First-principles data

Within r2SCAN+U, Ti2V(PO4)3 in Cmcm (temperature: 300) is found to have a 4-phonon to total scattering rate ratio τ_4ph⁻¹/τ_tot⁻¹ for heat-carrying modes (phonon BTE, r2SCAN+U, 300 K) of 3.2 % and a phonon mean free path at 50% cumulative lattice thermal conductivity at 300 K (BTE, r2SCAN+U) of 42.3 nm.

Within r2SCAN+U, Ni3Na2O5 in P-1 (temperature: 300) is found to have a 4-phonon to total scattering rate ratio τ_4ph⁻¹/τ_tot⁻¹ for heat-carrying modes (phonon BTE, r2SCAN+U, 300 K) of 7.8 % and a phonon mean free path at 50% cumulative lattice thermal conductivity at 300 K (BTE, r2SCAN+U) of 27.0 nm.